Computed values

Compound & Space group & Theory & Remark & Result \\
\hline
NbS$_2$I$_2$ & C2/m & r2SCAN+D4 & - & magnetic moment 0.00 μB per formula unit \\
YRh$_3$O$_6$ & C2/m & r²SCAN & - & net moment per formula unit 0.00 μB \\
SrGa$_2$P$_2$ & R-3m & HSE06 & - & net magnetic moment 0.00 μB per formula unit \\
titanium(III) oxybromide (TiOBr) & Pmmn & vdW-DF3-opt2 & - & net magnetic moment 0.00 μB per formula unit \\
LiPd$_2$ScTe$_2$ & P-4m2 & r2SCAN+rVV10 & - & net moment per formula unit 0.00 μB \\
ScNi$_3$Ge$_2$ & P6/mmm & r²SCAN & - & net magnetic moment 0.91 μB/formula unit \\
Ca2FeAgN & P4/mmm & r²SCAN & - & total magnetic moment 0.00 μB/formula unit \\
LaTeF & P63/mmc & r2SCAN+rVV10 & - & magnetic moment 0.00 μB/formula unit \\
Na2Li2Ba5Pb2Sb4 & P-3m1 & r²SCAN & - & magnetic moment 0.00 μB/formula unit \\
InBS3 & R-3 & r2SCAN+rVV10 & - & magnetic moment 0.00 μB per formula unit \\
Li2AgAl & F-43m & r²SCAN & - & total magnetic moment 0.00 μB per formula unit \\
Mn$_2$CuZn$_6$ & P6/mmm & r²SCAN & - & net magnetic moment 0.00 μB/formula unit \\
ScPdP & Pnma & r²SCAN & - & total spin moment 0.00 μB per formula unit \\
NiPt$_2$ & Cmmm & PBEsol+SOC & another spin order may be lower & net magnetic moment 0.92 μB per formula unit \\
Cd$_4$MnSe$_2$Te$_3$ & Imm2 & r2SCAN0 & not the ground state & magnetic moment per formula unit 5.0 μB \\
NiZrF$_6$ & Fm-3m & r²SCAN & - & total magnetic moment 0.00 μB per formula unit \\